Simulation summary

| crystal | symmetry | theory | inversion energy by r2SCAN (negative if inverted) [eV] |
|---|---|---|---|
| rhombohedral Bi2Se3 | R-3m | r²SCAN with spin-orbit coupling | -0.01 |
| BiSrNa | P63/mmc, No. 194 | r²SCAN with spin-orbit coupling | -0.48 |
| rock-salt lead polonide | - | r²SCAN with spin-orbit coupling | -0.46 |
| TlAuTe2 | P4/mbm | r²SCAN with spin-orbit coupling | 1.09 |
| dicalcium plumbide (Ca2Pb) | P63/mmc, No. 194 | r²SCAN with spin-orbit coupling | -1.38 |
| HgBi2Te2Se2 | R-3m, No. 166 | r²SCAN with spin-orbit coupling | 0.02 |
| Sn2NaS | R-3m, No. 166 | r²SCAN with spin-orbit coupling | -0.16 |
| PbP | P-6m2 | r²SCAN with spin-orbit coupling | 0.48 |